* Cu4DyIn (F-43m): BEEF-vdW conventional cell volume (24 atoms) 397.3 Å³, volume per atom 16.56 Å³
* MoSn3S8 (R-3m): DFT-PBE conventional cell volume (hexagonal axes) 865.5 Å³, number of atoms in the cell 36, volume per atom 24.04 Å³
* wurtsalt ZnZrN2 (P3m1): PET-MAD-S 1.6+D3(BJ) (machine-learned potential) conventional cell volume 48.43 Å³, number of atoms in the cell 4
* BiK4O5Sb (Amm2): rev-vdW-DF2 conventional cell volume 476.6 Å³, number of atoms in the cell 22
* CdHg2Te5Zn2 (I-4m2): DFT-PBEsol conventional cell volume 633.3 Å³, number of formula units Z 2, volume per atom 31.67 Å³
* Ac4LiO8Pt (Cmmm): DFT-r2SCAN conventional cell volume 451.1 Å³, number of formula units Z 2
* PbSiO3 (Pm-3m): vdW-DF conventional cell volume 54.96 Å³, number of atoms in the cell 5
* B4Cr2InV (Pmmm): DFT-HSE06 conventional cell volume (8 atoms) 75.49 Å³
* (C4H8O2)(Cl2) (C2/m): HSE06+D3 conventional cell volume 334.4 Å³, number of atoms in the cell 32, volume per atom 10.45 Å³
* Na3NdAs (P4/nmm): DFT-r2SCAN conventional cell volume 348.3 Å³, number of formula units Z 2, volume per atom 34.83 Å³
* Ag2LaLuO6 (R32): BEEF-vdW conventional cell volume (hexagonal axes, Z = 3) 407.5 Å³
* Cl3Cs2HfI3 (Fmm2): DFT-PBEsol (remark: doubtful: two programs disagree under PBEsol) conventional cell volume (Z = 4) 1367 Å³
* IrTi3 (Immm): HSEsol conventional cell volume (8 atoms) 120.8 Å³
* Nb7Ni (I4/mmm): DFT-r2SCAN conventional cell volume 273.7 Å³, number of formula units Z 2
* Rh3Zn (Pmmm): DFT-PBEsol conventional cell volume 53.76 Å³, number of formula units Z 1
* Mg2Nb2O7 (C2/m): DFT-PBEsol conventional cell volume (22 atoms) 296.4 Å³